Simulation summary

## Mg2In2Se5 (#164)
HSE06, with r2SCAN's spin-orbit correction results
calculated bandgap of the photodiode absorber: 1.32 eV

## Hg3ZnS4 (#215), wavelength: 355, thickness: 2000, diameter: 50, bias: 3, gap: HSE06, bands: hse06
HSE06, with r2SCAN's spin-orbit correction results
calculated bandgap of the photodiode absorber: 1.01 eV